Computed values

compound & theory & result \\
\hline
GaSe, doped with 10^17.56 cm⁻³ Cd, grown at 900 °C with anion share 0.84 and 10^−2.5 bar of hydrogen & HSE06 defect energies in mass-action equilibrium & log10 p (cm^-3) 16.08; common logarithm of the compensating charge per cubic centimetre 15.56 \\
SiGe alloy (Ge fraction: 14%, dopant: Ga, doping level: 10^19.5/cm³, growth temperature: 900 °C) & r2SCAN & log10 p (cm^-3) 19.50; thermal ionisation energy of the acceptor 0.0354 eV; thermodynamic supersaturation -0.336 eV \\